Calculated properties

According to r2SCAN, Ba₈PdAu₂P [P2/m] has a field gradient Vzz (P) of 0.24 ×10²¹ V/m² and a field gradient's asymmetry (P) of 0.79.
According to r2SCAN, TaMoN [P4/nmm] has an energy of formation of -0.89 eV per atom.
At the r2SCAN level, Ba₂CuMoO₆ [I4/mmm] shows a cohesive energy of 5.45 eV/atom and a density of 6.63 g/cm³.
At the r2SCAN+rVV10 level, fcc Cu(111) grown on rhombohedral Bi₂Te₃(0001) shows a shortest distance across of 2.70 Å.